At the r2SCAN with spin–orbit coupling level, LaTiPt2Zn [I-4m2] shows an orbital moment μ_L of Ti for spins parallel to the a axis of 0.001 Bohr magnetons.
According to r2SCAN+U, the (001) surface of KNaFeSi4O10 [P-1] (ending in O over O and NaFe) has a Δz of surface O (positive away from the slab center) of -0.17 Å.
According to DFT-r2SCAN, ScTiCoZn [F4̄3m] has an enthalpy of formation of -0.3 eV/atom.
According to DFT-r2SCAN, Ta₇B₄C₄ [Immm] has a Ta 5d partial density of states at the Fermi level per eV per Ta atom of 0.29, a B 2p partial density of states at the Fermi level per eV per B atom of 0.057 and a C 2p partial density of states at the Fermi level per eV per C atom of 0.060.
According to r2SCAN+rVV10, (NH4)2PdBr6 [Fm-3m] has a valence-band separation E_v1 − E_v2 of 0.00 eV.
According to DFT-r2SCAN, brownmillerite-type Ca₂Al₂O₅ (at 600 K) has a frequency ω at which the normalized cumulative κ_L reaches 50% of 92 cm^-1 and a frequency ω at which the normalized cumulative κ_L reaches 90% of 547 cm^-1.
According to DFT-r2SCAN, Er₅Si₄ [P2₁/c] has a DOS(E_F) of 0.44 per eV per atom.
According to DFT-r2SCAN, La₂Pd₄AuP₃ [P4̄m2] has an atomic volume of 19 Å³ per atom.
At the DD-RSH-CAM level, a tin self-interstitial in CaSnO₃ [Pnma] shows a (4+/2+) CTL above the VBM of 3.28 eV and a (4+/2+) CTL below the CBM of 2.21 eV.
According to r2SCAN+SOC, Hf₂Ge [I4/mcm] (+1% uniaxial strain along [001]) (remark: doubtful) has a mean density of states in a window of roughly ±0.2 eV centred on E_F of 0.363 states/eV per atom.
At the DFT-r2SCAN level, a-SiO₂/largely crystalline HfO₂ with a layer of (Eu,Zr)O_x, Eu:Zr = 50:50 (remark: a learned potential made the glass) shows a ΔVt of -0.274 V, an additional thickness of 2.677 Å and an energy relative to the crystalline oxide, normalised per cation of 0.098 eV.
At the DFT-r2SCAN level, Y₃Pd₂₀Ge₆ [Fm3̄m] shows an interband contribution to ε_2 at 3 eV of 12 and an interband contribution to ε_2 at 5 eV of 5.3.